Within GFN1-xTB (tight binding), 2H-tungsten diselenide [P6_3/mmc] is found to have a unit cell volume of 113.1 Å³ and a number of atoms in the cell of 6. Within r2SCAN, hexagonal RhTi4N3 [P6_3/mmc] is found to have a unit cell volume of 174.1 Å³ and a number of atoms in the cell of 16. Within PBEsol, monoclinic Hf3Ti3Mo2N8 [P2/m] is found to have a unit cell volume of 164.2 Å³, a number of atoms in the cell of 16 and a volume per atom of 10.26 Å³. Within r²SCAN+rVV10, orthorhombic RhGeTe [Pbca] is found to have a unit cell volume of 471.1 Å³, a number of formula units Z of 8 and a volume per atom of 19.63 Å³. Within r2SCAN, tetragonal In4NP2Sb [P-4m2] is found to have a unit cell volume (Z = 1) of 197.9 Å³. Within r2SCAN, tetragonal Zr4C3 [P4_122] is found to have a unit cell volume (28 atoms) of 421.4 Å³. Mo3VSe8 [Pmm2] was studied in r²SCAN+D3(BJ), where its unit cell volume equals 243.3 Å³ and its number of formula units Z equals 1. Within r2SCAN, orthorhombic NaBTeO5 [Pna2_1] is found to have a unit cell volume of 739.2 Å³ and a number of formula units Z of 8. diyttrium carbide electride was studied in r²SCAN+D4, where its unit cell volume (hexagonal axes) equals 206.9 Å³, its number of formula units Z equals 3 and its volume per atom equals 22.99 Å³. Within r²SCAN+rVV10, tetragonal Hg2AuAlTe4 [I-42m] is found to have a unit cell volume of 513.1 Å³, a number of atoms in the cell of 16 and a volume per atom of 32.07 Å³. Within SCAN+rVV10, Bi2Te2S [C2/m] is found to have a unit cell volume (10 atoms) of 315.1 Å³ and a volume per atom of 31.51 Å³. tetragonal CaMg2NAs [P4/mmm] was studied in LDA, where its unit cell volume equals 81.56 Å³ and its number of formula units Z equals 1. Within HSE06, tetragonal VMoO5 (vanadyl molybdate) [P4/nmm] is found to have a unit cell volume (Z = 2) of 205.1 Å³. Within r2SCAN, orthorhombic ZrNiRhAu [Pmmm] is found to have a unit cell volume of 61.16 Å³, a number of formula units Z of 1 and a volume per atom of 15.29 Å³. cubic SrAu [Pm-3m] was studied in PBEsol, where its unit cell volume (2 atoms) equals 53.02 Å³. Zr4NiGa [P4/mcc] was studied in r2SCAN, where its unit cell volume (12 atoms) equals 233.0 Å³. rhombohedral Ba2PCl [R-3m] was studied in r2SCAN, where its unit cell volume (hexagonal axes) equals 427.0 Å³ and its number of atoms in the cell equals 12. Within r2SCAN, monoclinic KScCr2O8 [C2/m] is found to have a unit cell volume (Z = 2) of 387.6 Å³. monoclinic Sc2SnGeSb2Te8 [Pm] was studied in r²SCAN+rVV10, where its unit cell volume equals 430.0 Å³ and its number of formula units Z equals 1. Within r2SCAN, cubic LiCaAl6 [Fm-3m] is found to have a unit cell volume of 576.6 Å³, a number of formula units Z of 4 and a volume per atom of 18.02 Å³. Within r2SCAN, orthorhombic La2Pt3Ga [Fmmm] is found to have a unit cell volume (48 atoms) of 1093 Å³. HfV2TiO8 [Cmm2] was studied in PBEsol, where its unit cell volume equals 252.1 Å³, its number of formula units Z equals 2 and its volume per atom equals 10.50 Å³. Within r2SCAN, trigonal VSi5C6 [P3m1] is found to have a unit cell volume (12 atoms) of 126.7 Å³. triclinic SnS3 [P1] was studied in r²SCAN+rVV10, where its unit cell volume (24 atoms) equals 590.4 Å³.